Computed values

## monoclinic Hf₂Ag₂ZnF₁₄ (C2/m)
HSE06 results
cell volume (38 atoms): 548.7 Å³
volume per atom: 14.44 Å³

## tetragonal CdTiO₂Te (P4/mmm)
MACE-MPA-0 (machine-learned potential) results
cell volume: 90.20 Å³
number of formula units Z: 1

## cubic LiCu₃TiSe₄ (P4̄3m)
r2SCAN results
cell volume: 185.9 Å³
number of formula units Z: 1

## triclinic HgZn₃S₂Se₂ (P1)
PBE results
cell volume: 187.3 Å³
number of formula units Z: 1
volume per atom: 23.42 Å³

## TaPd3Au4 (C2/m)
r2SCAN results
cell volume (Z = 2): 261.1 Å³
volume per atom: 16.32 Å³

## monoclinic RuCo₃Si₈ (C2/m)
GFN1-xTB (tight binding) results
cell volume (Z = 2): 345.2 Å³

## monoclinic C₁₂H₉ClN₄O₃ (Cc)
r²SCAN+rVV10 results
cell volume (Z = 4): 1234 Å³

## orthorhombic KCoF₄ (Pmm2)
HSE06 results
cell volume (Z = 3): 270.4 Å³
volume per atom: 15.02 Å³